MoCo₂Ru (No. 123); r2SCAN; principal component of the electric field gradient at the molybdenum site: 0.71 ×10²¹ V/m²; asymmetry parameter η of the Mo EFG tensor: 0.00; magnitude of C_Q(Mo): 0.380 MHz; position of the highest-frequency peak in the molybdenum NQR spectrum: 0.114 MHz; principal component of the electric field gradient at the cobalt site: -1.11 ×10²¹ V/m²; asymmetry parameter η of the Co EFG tensor: 0.88
Cu2ZnSnS4 (I-4); HSEsol; calculated direct band gap: 1.42 eV
LuMgCrS₄ (No. 74); r²SCAN+rVV10; formation enthalpy: -1.66 eV atom⁻¹
CaAs₂ (No. 11), for T = 300 K; r2SCAN; phonon frequency at which cumulative κ_lat reaches 50% of the total: 56 cm⁻¹; phonon frequency at which cumulative κ_lat reaches 90% of the total: 147 cm⁻¹
FePd₃ (No. 59); r2SCAN; Fermi-level density of states: 0.42 per eV per atom
C18H16BNO4 (Cc); r²SCAN+rVV10; average atomic basin volume of carbon from Bader analysis: 10.7 Å^3; average atomic basin volume of hydrogen from Bader analysis: 6.3 Å^3; average atomic basin volume of boron from Bader analysis: 1.2 Å^3; average atomic basin volume of oxygen from Bader analysis: 14.8 Å^3; average atomic basin volume of nitrogen from Bader analysis: 12.6 Å^3
Ca₃V₂Si₃O₁₂ (No. 2); r²SCAN+U; Pugh's ductility index (B/G): 1.98; v_l: 8.33 km s⁻¹; sound velocity v_T (shear mode): 4.58 km s⁻¹; average speed of sound: 5.10 km s⁻¹; T_Debye: 683 K; amorphous limit of the lattice thermal conductivity: 2.0 W/(m K)
ZrTiRh (Imma); r2SCAN; hyperbolic bandwidth: 0.00 eV; average imaginary part of the interband relative permittivity (800–2500 nm): 44